DFT results

Calculations on substitutional P on the Si site in O45.45Hf18.18Si18.18N18.18 glass (mean value for the sites sampled) with DFT-HSE06 (remark: this method missed its lab check in oxides; a learned potential made the glass) yield a vertical CTL (-1 → 0) vs. VBM of 0.25 eV and an E_CBM − ε_vert(-1→0) of 4.17 eV.

Calculations on Rb2LiCrO4 in Fddd with r2SCAN+U yield an electron effective mass m* of 16.00 m_0.

Calculations on holes in ZnIn2SeS3 in P2/m with HSE06 + spin-orbit coupling yield a S at carrier concentration 1e+18 cm⁻³ and T = 300 K of 488 uV/K, a S at carrier concentration 1e+19 cm⁻³ and T = 300 K of 292 uV/K, a S at carrier concentration 1e+20 cm⁻³ and T = 300 K of 117 uV/K and a S at carrier concentration 1e+21 cm⁻³ and T = 300 K of 56 uV/K.

With r2SCAN+rVV10, we obtain for magnesium selenite in #62 a V/N of 11.2 Å³ per atom.

With DFT-r2SCAN, we obtain for Co3W in #59 a percentage change in lattice constant a for a volume change of 1% of 0.38, a percent change in lattice parameter b per 1% change in volume of 0.32 and a percent change in lattice parameter c per 1% change in volume of 0.30.

With DFT-r2SCAN, we obtain for Al2PtIrFe2Mn2 in #115 a Drude plasma frequency of 2.86 eV, a square root of the mean-square Fermi velocity of 3.29 ×10⁵ m/s, an interconnect figure of merit ρλ of 22.5 ×10⁻¹⁶ Ω m², a lowest plasma frequency ωp of 2.02 eV, a maximum plasma frequency of 3.20 eV and a product of resistivity and electron mean free path along the most favourable axis of 18.8 ×10⁻¹⁶ Ω m².

Calculations on F on O's site in LiGaSi2O6 in C2/c (site 8f at 0.13 0.26 0.67, in the growth that favours it most) with r2SCAN with HSE06 band edges (remark: The perfect crystal gains by a distortion that a defect or a carrier set off in another calculation, so it is probably unstable at 0 K, and these numbers are for the undistorted form) yield an E_f(q = +1, EF = E_VBM) of -2.94 eV, an E_f(q = 0, EF = E_VBM) of 2.22 eV and an E_f(q = -1, EF = E_VBM) of 7.75 eV.

Calculations on InCa2N2 in #12 with DFT-r2SCAN yield a mean Bader atomic volume of calcium of 13.2 Å³, a mean Bader atomic volume of indium of 26.2 Å³ and a mean Bader atomic volume of nitrogen of 17.1 Å³.

With DFT-r2SCAN, we obtain for ZrMg4N4 in #2 (temp. 300 K) a κ_lat of 6.9 W/m-K, a lattice contribution to thermal conductivity in the isotopically pure limit of 6.9 W/m-K, a lattice thermal conductivity of a polycrystal with 100 nm grains of 4.4 W/m-K, a lattice thermal diffusivity (D_lat) of 2.8 mm²/s, a volumetric specific heat at constant volume of 2.45 MJ/(m³ K) and a specific-heat-weighted anharmonic phonon linewidth in percent of frequency of 2.2.

Calculations on Ga2BN3 in #44 with HSE12s yield a calculated lowest direct bandgap of 4.289 eV.

With DFT-HSE06, we obtain for interfacial silicon impurity on germanium lattice sites, NiGe(212) on Ge(001) (at a coverage of 1.55 × 10¹⁴ atoms cm⁻²) (remark: an idealized interface; the same calculation in r2SCAN failed its lab check) an electron barrier height of 0.63 eV and a ΦBp of 0.11 eV.

Calculations on an Er-site vacancy in MoErO4Cl in #12 (in the growth regime where the defect forms most readily) with r2SCAN with HSE06 band edges (remark: further charges may be stable) yield a formation energy for EF in the middle of the band gap of 4.76 eV.

Calculations on Hg2CuRb3Cl9 in #12 with r2SCAN+U+rVV10 yield a mean Bader atomic volume of rubidium of 28.5 Å³, a mean Bader atomic volume of copper of 10.8 Å³, a mean Bader atomic volume of mercury of 19.2 Å³ and a mean Bader atomic volume of chlorine of 29.9 Å³.

Calculations on SnBa3Te4 in #25 with DFT-PBEsol yield an incompressibility of 31 GPa.

With DFT-r2SCAN, we obtain for CuPdF4 in P21/c a single-crystal elastic constant C11 of 110 GPa, a single-crystal elastic constant C12 of 39.4 GPa, a single-crystal elastic constant C13 of 28.6 GPa, a single-crystal elastic constant C22 of 54.1 GPa, a single-crystal elastic constant C23 of 37.8 GPa and a single-crystal elastic constant C33 of 42.6 GPa.

Calculations on Al5C3N in #186 with DFT-r2SCAN yield a zz component of the N electric-field-gradient tensor in its principal axis system of -1.05 ×10²¹ V/m², an EFG asymmetry parameter η at the N site of 0.00, a size of the N NMR quadrupolar coupling CQ of 0.518 MHz and a highest N NQR frequency of 0.389 MHz.